Calculated properties

r2SCAN meta-GGA gives tetragonal BaO2 (I4/mmm) an elastic stiffness constant C11 of 138 GPa, an elastic stiffness constant C12 of 69.5 GPa, an elastic stiffness constant C13 of 35.6 GPa, an elastic stiffness constant C33 of 142 GPa, an elastic stiffness constant C44 of 31.1 GPa and an elastic stiffness constant C66 of 51.9 GPa.
r2SCAN meta-GGA predicts that CuGe2P3 (Cc) has an elastic stiffness constant C46 of -14.6 GPa.
r2SCAN+U gives CaMnP4O12 (C2/c) an elastic stiffness constant C46 of -9.1 GPa.
r2SCAN meta-GGA predicts that Sr2Ge3 (Cmcm) (remark: elastically unstable) has an elastic stiffness constant C44 of -6.4 GPa, an elastic stiffness constant C55 of 38.5 GPa and an elastic stiffness constant C66 of 19.0 GPa.